Calculated properties

compound & space group & method & minimum optical phonon frequency ω_min at the Γ point (imaginary modes negative) [cm⁻¹] \\
\hline
ZrNbAs2 & No. 187 & PBEsol & 96.68 \\